Calculated properties

zirconium cadmium oxide (Zr₃CdO) [No. 221] was studied in r2SCAN, where its unit cell volume (5 atoms) equals 90.05 Å³.